Calculated properties

- NaSnSbTe3 (space group P3m1): G0W0 from r2SCAN calculated excess of the least direct gap over the band gap by G0W0, before the exciton 0.00 eV
- Ga2AlP3 (space group I-4m2): G0W0 from r2SCAN calculated excess of the least direct gap over the band gap by G0W0, before the exciton 0.25 eV
- CdAs2O6 (space group P-31m): G0W0 from r2SCAN calculated excess of the least direct gap over the band gap by G0W0, before the exciton 0.47 eV